Simulation summary

HfMoVC2 in R3m was studied in GGA-PBEsol, where its volume of the unit cell (hexagonal axes, 15 atoms) equals 177.1 Å³.

Within r²SCAN, Mg2TiAu3 in P4/mmm, tetragonal is found to have a volume of the unit cell (Z = 1) of 104.1 Å³.

KNa3C4N4 in Pm was studied in r2SCAN+D4, where its volume of the unit cell equals 345.9 Å³, its number of formula units Z equals 1 and its volume per atom equals 28.83 Å³.

Within r2SCAN+rVV10, LaTl5Po4 in C2/m, monoclinic is found to have a volume of the unit cell of 774.4 Å³, a number of atoms in the cell of 20 and a volume per atom of 38.72 Å³.

Al2Te5 in I4/m was studied in GGA-PBEsol, where its volume of the unit cell equals 427.0 Å³ and its number of atoms in the cell equals 14.

Within r²SCAN, LiAlGeO4 in R3 is found to have a volume of the unit cell (hexagonal axes) of 1509 Å³ and a number of atoms in the cell of 126.

Within GGA-PBEsol, AgCu3Au3 in I4mm, tetragonal is found to have a volume of the unit cell of 203.7 Å³ and a number of formula units Z of 2.

Within SCAN, GaAl3N2As2 in P3m1 is found to have a volume of the unit cell of 129.4 Å³, a number of atoms in the cell of 8 and a volume per atom of 16.18 Å³.

LiNbO3-type FeGaO3 was studied in r2SCAN+U, where its volume of the unit cell (hexagonal axes) equals 297.6 Å³ and its number of atoms in the cell equals 30.

Within GGA-PBE, TiWC2 in R-3m, rhombohedral is found to have a volume of the unit cell (hexagonal axes) of 123.2 Å³ and a number of formula units Z of 3.

Within B3LYP, Ba4Ge3S9Cl2 in P63, hexagonal is found to have a volume of the unit cell (36 atoms) of 1104 Å³ and a volume per atom of 30.68 Å³.

Hf5Ge3C in P63/mcm, hexagonal was studied in r2SCAN+rVV10, where its volume of the unit cell (18 atoms) equals 303.7 Å³.